Simulation summary

## Sc3MnCo4Ru4Al4 (P-43m), double counting: fixed, bands: r2scan, kelvin: 600
r²SCAN+DMFT at 600 K with a fixed double counting results
change in resistivity ρ on lowering the assumed scattering rate from Γ to Γ/10: 77 %